r2SCAN+U predicts that TlCeMgCl6 (space group P-31c) has a magnetization M of 0.11 μB per atom.
r²SCAN gives Cu3SbSe3 (space group Pnma) an average Bader charge of Cu of 0.39 e, an average Bader charge of Sb of 0.88 e and an average Bader charge of Se of -0.68 e.
HSE12 predicts that a (110)-oriented CoCr2Te4 surface (space group C2/m) (11.2 Å film) has a density of states N(E) averaged over approximately EF ± 0.2 eV of 0.246 states/eV per atom, a spin polarisation of the electronic states near the Fermi level of 47.06 % and a largest local spin magnetic moment μ_spin of 3.704 μB.
r2SCAN+rVV10 predicts that ordered Ba0.5Ca0.5Te2 (space group P4/nbm) has a square root of the per-axis mean-square displacement (MSD) of Ba at 0 K of 0.041 Å, a square root of the per-axis mean-square displacement (MSD) of Ca at 0 K of 0.057 Å and a square root of the per-axis mean-square displacement (MSD) of Te at 0 K of 0.043 Å.
r²SCAN predicts that Zn2WMoN4 (space group P-6m2) has an incompressibility of 283 GPa.
r²SCAN predicts that Sc2Pd2In (space group P4/mbm) has a width of the hyperbolic region of 0.00 eV and a mean imaginary part of the interband dielectric function from 800 to 2500 nm of 45.
r²SCAN gives La5Sc4Ag4 (space group I4/m) a mass per unit volume of 5.94 g/cc.
r2SCAN+rVV10 gives KTlRuCl6 (space group C2) a Vzz(Ru) of 18.8 ×10²¹ V/m², a quadrupole asymmetry parameter for ruthenium of 0.83, a size of the Ru NMR quadrupolar coupling CQ of 209 MHz and a maximum ruthenium nuclear quadrupole resonance (NQR) frequency of 56.7 MHz.
PET-OMAD-S (machine-learned potential) gives RbNa2YCl6 (space group R3) a volume per atom of 28.6 A^3/atom.
r²SCAN gives Pa2Ti2Sn4O13 (space group P1) a modulus of rigidity of 37 GPa and a Young's modulus (Y) of 96 GPa.
SevenNet-l3i5 (machine-learned potential) gives Ti4CoCu3 (space group I4mm) (remark: without LO-TO splitting) a highest-frequency Γ mode without LO–TO splitting of 264 cm⁻¹.
r2SCAN+rVV10 predicts that a film of fcc Au(110) on rhombohedral KErS2(10-14) (remark: this method failed a lab check: work of separation) has a separation work of 1.08 J m-2.